DFT results

compound & symmetry & functional & unit cell volume [Å³] & number of formula units Z & volume per atom [Å³] \\
\hline
orthorhombic InAl$_3$Sb$_2$As$_2$ & Amm2 & hybrid DFT (HSE06) & 437.2 & 2 & 27.33 \\